| Crystal | Space group | Functional | Result |
|---|---|---|---|
| Al2Ru3Y | P6/mmm | revPBE | volume of the unit cell (Z = 1) 104.2 Å³ |
| AsRuSiZr | P4/nmm | r2SCAN | volume of the unit cell (8 atoms) 135.6 Å³ |
| BiMgSbSr | P4/nmm | r2SCAN+rVV10 | volume of the unit cell 246.1 Å³; number of atoms in the cell 8 |
| MgMnTa2 | I4/mmm | r2SCAN | volume of the unit cell (Z = 2) 138.2 Å³; volume per atom 17.28 Å³ |
| Ba2ZrWO6 | Fm-3m | r2SCAN | volume of the unit cell (40 atoms) 562.8 Å³; volume per atom 14.07 Å³ |
| HfN4Ta4 | I4/m | r2SCAN | volume of the unit cell 211.8 Å³; number of atoms in the cell 18 |
| C15 Ir2La | - | r2SCAN | volume of the unit cell 457.9 Å³; number of atoms in the cell 24 |
| Ba4In6O13 | Iba2 | PBEsol | volume of the unit cell (Z = 4) 1436 Å³ |